Computed values

Q: What does r²SCAN, harmonic, at constant volume give for orthorhombic AlAuHf (space group #62) (element: Au)?
A: The r2SCAN harmonic phonon heat capacity at 298 K is 69.9 J/(mol K).

Q: What does r²SCAN+rVV10, harmonic, at constant volume give for Ba2Ge2Se5 (space group Pnma)?
A: The r2SCAN harmonic phonon heat capacity at 298 K is 216.0 J/(mol K).

Task: estimate the r²SCAN, harmonic, at constant volume result for orthorhombic Li₅O₄H₃ (space group #40).
Answer: r2SCAN harmonic phonon heat capacity at 298 K 185 J/(mol K)

Task: estimate the r²SCAN, harmonic, at constant volume result for elpasolite dipotassium sodium hexafluoroaluminate (K2NaAlF6).
Answer: r2SCAN harmonic phonon heat capacity at 298 K 211 J/(mol K)

Task: estimate the r²SCAN, harmonic, at constant volume result for Ba2BiScO6 (space group Fm-3m).
Answer: r2SCAN harmonic phonon heat capacity at 298 K 209 J/(mol K)

In the lab, LiAlO2 (R-3m) shows a heat capacity of 67.83 J/(mol K) (α, 298.15 K).
Task: estimate the r²SCAN, harmonic, at constant volume result for alpha-lithium aluminate (LiAlO2) (element: Li).
Answer: r2SCAN harmonic phonon heat capacity at 298 K 67.2 J/(mol K)

Q: What does r²SCAN, harmonic, at constant volume give for CsCdP (space group P63/mmc)?
A: The r2SCAN harmonic phonon heat capacity at 298 K is 71.7 J/(mol K).

Q: What does r²SCAN, harmonic, at constant volume give for tetragonal Sn₂CuCoHf₂ (space group #115) (element: Sn)?
A: The r2SCAN harmonic phonon heat capacity at 298 K is 141.6 J/(mol K).

Experimentally, LiTaO3 (R3c) has a heat capacity of 102 J/(mol K) (single crystal).
Q: What does r²SCAN, harmonic, at constant volume give for ferroelectric lithium tantalate (LiTaO3) (space group #161)?
A: The r2SCAN harmonic phonon heat capacity at 298 K is 94.0 J/(mol K).

Q: What does r²SCAN, harmonic, at constant volume give for rhombohedral Lu₂Ba₃O₆ (space group #167) (element: Lu)?
A: The r2SCAN harmonic phonon heat capacity at 298 K is 240 J/(mol K).

Q: What does r²SCAN, harmonic, at constant volume give for tetragonal BiTh₂Sb (space group #123)?
A: The r2SCAN harmonic phonon heat capacity at 298 K is 98.0 J/(mol K).

Task: estimate the r²SCAN, harmonic, at constant volume result for Mg4HgO5 (space group R-3m).
Answer: r2SCAN harmonic phonon heat capacity at 298 K 190 J/(mol K)

Task: estimate the r²SCAN+rVV10, harmonic, at constant volume result for monoclinic GeOsSe (space group #14) (element: Ge).
Answer: r2SCAN harmonic phonon heat capacity at 298 K 69.3 J/(mol K)

Q: What does r²SCAN, harmonic, at constant volume give for tetragonal Ir₂LaGe₂ (space group #129) (element: Ge)?
A: The r2SCAN harmonic phonon heat capacity at 298 K is 119.0 J/(mol K).

Task: estimate the r²SCAN, harmonic, at constant volume result for hexagonal NbYB₄ (space group #191).
Answer: r2SCAN harmonic phonon heat capacity at 298 K 97.8 J/(mol K)

When Nb2O5 (high-temperature form, P2/m) is measured, the heat capacity is 31.57 cal/(mol K) (298 K).
Q: What does r²SCAN+rVV10, harmonic, at constant volume give for monoclinic Nb₂O₅ (niobium pentoxide) (space group #12)?
A: The r2SCAN harmonic phonon heat capacity at 298 K is 129.5 J/(mol K).